Within PBEsol, quasi-harmonic to first order, at constant pressure, CaTi3N4 (space group R-3m) is found to have an isobaric heat capacity C_p at 300 K (PBEsol) of 154.4 J/(mol K).
Ho2ThMgAs4 (space group P4/mmm) was studied in PBEsol, quasi-harmonic to first order, at constant pressure, with the electrons' part, if any, where its isobaric heat capacity C_p at 300 K (PBEsol) equals 196.0 J/(mol K).
Within PBEsol, quasi-harmonic to first order, at constant pressure, with the electrons' part, if any, rhombohedral Ca2Zn2HfN4 (space group R-3m, rhombohedral) is found to have an isobaric heat capacity C_p at 300 K (PBEsol) of 187.2 J/(mol K).
Within PBEsol, quasi-harmonic to first order, at constant pressure, with the electrons' part, if any, NbBeB (space group P-6m2) is found to have an isobaric heat capacity C_p at 300 K (PBEsol) of 48.9 J/(mol K).
Within PBEsol, quasi-harmonic to first order, at constant pressure, CsCl-type ScAg is found to have an isobaric heat capacity C_p at 300 K (PBEsol) of 50.4 J/(mol K).
trigonal Li4Ti11B6O12 (space group P321, trigonal) was studied in PBEsol, quasi-harmonic to first order, at constant pressure, with the electrons' part, if any, where its isobaric heat capacity C_p at 300 K (PBEsol) equals 591 J/(mol K).
trigonal PaIr2P2 (space group P-3m1, trigonal) was studied in PBEsol, quasi-harmonic to first order, at constant pressure, with the electrons' part, if any, where its isobaric heat capacity C_p at 300 K (PBEsol) equals 115.5 J/(mol K).
Within PBEsol, quasi-harmonic to first order, at constant pressure, tetragonal ZrBeSi (space group I4_1md, tetragonal) is found to have an isobaric heat capacity C_p at 300 K (PBEsol) of 58.8 J/(mol K).
Within PBEsol, quasi-harmonic to first order, at constant pressure, with the electrons' part, if any, orthorhombic YIn2 (space group Imma, orthorhombic) is found to have an isobaric heat capacity C_p at 300 K (PBEsol) of 75.9 J/(mol K).
Within PBEsol, quasi-harmonic to first order, at constant pressure, tetragonal RbLiS (space group P4/nmm, tetragonal) is found to have an isobaric heat capacity C_p at 300 K (PBEsol) of 71.1 J/(mol K).
Within PBEsol, quasi-harmonic to first order, at constant pressure, with the electrons' part, if any, YB2C2 (space group Pbam) is found to have an isobaric heat capacity C_p at 300 K (PBEsol) of 70.5 J/(mol K).
rhombohedral PrMgPdZn3 (space group R3m, rhombohedral) was studied in PBEsol, quasi-harmonic to first order, at constant pressure, with the electrons' part, if any, where its isobaric heat capacity C_p at 300 K (PBEsol) equals 150.6 J/(mol K).